Simulation summary

At the r2SCAN with spin-orbit coupling level, Bi2I5LaTe2 (space group Pm, #6) shows a Rashba coefficient of the conduction edge in r2SCAN of 2.42 eV Å, a share of the conduction edge's spins on one axis in r2SCAN of 50 %, an overall share of the conduction edge's spins on one axis in r2SCAN of 50 % and a valley splitting of the valence edge in r2SCAN of 0.000 meV.
At the r2SCAN with spin-orbit coupling level, BaIn2Te4 (space group I422, #97) shows a Rashba coefficient of the conduction edge in r2SCAN of 0.05 eV Å and a valley splitting of the valence edge in r2SCAN of 0.000 meV.